First-principles data

Task: estimate the DFT-PBEsol result for Ta2V2Si4As3P (I4mm, no. 107).
Answer: conventional cell volume 352.0 Å³, number of formula units Z 2 and volume per atom 14.67 Å³

Q: What does PBE0+SOC give for InGa2AlSb2As2 (Cm, no. 8)?
A: The unit-cell volume is 434.6 Å³, the number of formula units Z is 2 and the volume per atom is 27.16 Å³.

Q: What does SevenNet-l3i5 (machine-learned potential) give for HfInS2 (R-3m, no. 166)?
A: The unit cell volume (hexagonal axes) is 293.4 Å³ and the number of formula units Z is 3.

Task: estimate the PET-OMAD-S (machine-learned potential) result for CsGeBiCl6 (P312, no. 149).
Answer: unit-cell volume 319.3 Å³, number of atoms in the cell 9 and volume per atom 35.48 Å³

Task: estimate the r2SCAN+D3(BJ) result for MgGaAlO4 (Imma, no. 74).
Answer: volume of the unit cell 274.7 Å³ and number of atoms in the cell 28

Task: estimate the DFT-HSE06 result for Au5In (P4/mmm, no. 123).
Answer: cell volume V 111.5 Å³ and number of atoms in the cell 6

Task: estimate the r2SCAN+rVV10 result for ZnIn4ON4 (R3m, no. 160).
Answer: unit cell volume (hexagonal axes) 445.2 Å³ and number of atoms in the cell 30

Q: What does r2SCAN+U give for LiPdCrF6 (P42nm)?
A: The cell volume (18 atoms) is 210.6 Å³.